Computed values

[py-sc-fermi] GaAl3N4 (space group I-42m, No. 121), density: 18, kelvin: 300, masses: electron 0.8 hole 5.01: base-10 logarithm of the conduction-band electron concentration (cm⁻³) at room temperature = 16.4